Crystal  Symmetry  Case  Functional  Remark  Result
orthorhombic MoO3(100) with a monoclinic In6S7(001) overlayer  -  -  r2SCAN+rVV10 with HSE06 band edges  -  VBO (film − the substrate) 2.82 eV; CBO (film − the substrate) 0.33 eV
Zr3Sb  I-4  -  r²SCAN  -  C16 0.9 GPa
Pt2Si  I4/mmm  slab: large  r²SCAN  −0.58 eV on another face  E_ads(H) from r2SCAN -0.10 eV
RhF3  R-3c  -  r2SCAN with HSE06 band edges  -  n-type doping limit below the CBM -0.73 eV
Rh2SnSb  Pmn21  -  r²SCAN  -  electron occupation of the 5s subshell per antimony atom 1.5; antimony 5s band centre (filled states only, Fermi level at zero) -10.13 eV; electron occupation of the 5p subshell per antimony atom 3.1; antimony 5p band centre (filled states only, Fermi level at zero) -4.06 eV
Ga3Ir2La3  Cmcm, orthorhombic  -  r²SCAN  -  small-sphere absorption in water over the 400–700 nm range 16 μm²/μm³; small-sphere absorption in water over the 700–1350 nm range 6.1 μm²/μm³
Cr3MoSe8  Pm  -  r2SCAN+rVV10  -  first moment of the normalized phonon density of states 192 cm^-1; Debye characteristic temperature from the first moment of the phonon spectrum 368 K; width of the largest phonon bandgap 27 cm^-1; E_ZPE 35.6 meV/atom; constant-volume specific heat capacity at 298 K 0.312 J g⁻¹ K⁻¹
SrCa3P2  R-3m  -  r2SCAN+rVV10  -  ΔHf -1.00 eV atom⁻¹